First-principles data

r²SCAN+rVV10 gives As2BaBeMn in #129 a mass density of 5.50 g/cm³, an energy relative to competing phases of 20 meV per atom and a cohesion energy of 4.02 eV/atom. r²SCAN+rVV10 gives AlBaFGe in #129 a volume per atom of 21.8 Å3/atom.